Ca2SF2 (space group P-3m1)
functional: r2SCAN meta-GGA
shear modulus μ: 43 GPa
E: 108 GPa

Y2SiTe (space group I4_1/amd)
functional: r2SCAN+rVV10
shear modulus μ: 43 GPa
E: 106 GPa